DFT results

When MgZrO3 (magnesium zirconate) (R3c) is calculated with rigid-ion Morse (force field), the unit cell volume (hexagonal axes, Z = 6) is 352.1 Å³.

We ran DFT-PBEsol on A15 Nb3Si (Pm-3n) and found that its cell volume V (Z = 2) is 129.5 Å³.

When BaSnO2 (Pma2) is calculated with rev-vdW-DF2, the cell volume (8 atoms) is 158.0 Å³ and the volume per atom is 19.74 Å³.

We ran vdW-DF-cx on bowieite (rhodium(III) sulfide) and found that its unit-cell volume (20 atoms) is 309.8 Å³ and its volume per atom is 15.49 Å³.

We ran DFT-r2SCAN on NbVNi14 (P4/mmm) and found that its unit cell volume (Z = 1) is 176.2 Å³.

When NaSrP (F-43m) is calculated with MS2, the unit cell volume (Z = 4) is 346.1 Å³.

When CsLi3Gd2Te5 (Cmcm) is calculated with PBE+U, the unit cell volume (Z = 4) is 1425 Å³.

We ran DFT-PBE on Cs4TiSnCl12 (P4/mmm) and found that its conventional cell volume is 603.8 Å³ and its number of atoms in the cell is 18.

We ran DFT-r2SCAN on Cu7Ge (Fm-3m) and found that its unit cell volume (Z = 4) is 379.8 Å³.

When perovskite NdVO3 is calculated with DFT-r2SCAN, the unit cell volume (20 atoms) is 236.0 Å³.

When NiCu2 (Fm-3m) is calculated with DFT-PBE, the volume of the conventional unit cell (12 atoms) is 166.4 Å³.

When HfTi2Nb3C5N (Cm) is calculated with CHGNet 0.3.0 (machine-learned potential), the unit-cell volume (Z = 2) is 268.1 Å³.

When AuSbTe (C2/c) is calculated with r²SCAN+rVV10, the volume of the unit cell (24 atoms) is 652.6 Å³.

When Ta2O5 (tantalum pentoxide) (Pbam) is calculated with DFT-r2SCAN, the volume of the conventional unit cell is 241.5 Å³ and the number of formula units Z is 2.

We ran r²SCAN+rVV10 on ordered Ga0.5Al0.5Te (P-6m2) and found that its unit cell volume is 246.6 Å³, its number of atoms in the cell is 8 and its volume per atom is 30.83 Å³.

We ran revPBE on PbZn5S6 (P3m1) and found that its unit cell volume (Z = 1) is 273.8 Å³.